Calculations on the chromium titanium oxide CrTiO3 [Cc] with r2SCAN+U yield a unit-cell volume (20 atoms) of 205.4 Å³. Calculations on the hafnium manganese rhodium germanide HfMnRhGe [F-43m] with revPBE0 yield a unit cell volume of 233.1 Å³ and a number of formula units Z of 4. Calculations on HgZnGe2Bi4 [I-4] with HSE06 yield a unit cell volume of 532.9 Å³, a number of atoms in the cell of 16 and a volume per atom of 33.31 Å³. With r²SCAN, we obtain for Nb3CrMn2Si3 [Amm2] a cell volume of 260.1 Å³, a number of atoms in the cell of 18 and a volume per atom of 14.45 Å³. With optB88-vdW, we obtain for h-BN [P63/mmc] a cell volume (4 atoms) of 36.23 Å³. With r2SCAN+D4, we obtain for Cl8O7 [P1] a cell volume of 302.6 Å³, a number of formula units Z of 1 and a volume per atom of 20.17 Å³. With r²SCAN, we obtain for the thorium cobalt boride ThCo2B2 [I4/mmm] a unit-cell volume (Z = 2) of 126.0 Å³. With r²SCAN, we obtain for the silver cadmium indium selenide AgCd2InSe4 [I-42m] a volume of the conventional unit cell of 455.4 Å³ and a number of atoms in the cell of 16.